Calculations on monoclinic Co$_7$Cu in C2/m, #12 with MEAM (force field) yield a conventional cell volume of 179.6 Å³ and a number of atoms in the cell of 16.